First-principles data

crystal & symmetry & method & unit cell volume (22 atoms) [Å³] & volume per atom [Å³] \\
\hline
monoclinic Ca(NH3)2Br2 & C2/m & r2SCAN+rVV10 & 336.8 & 15.31 \\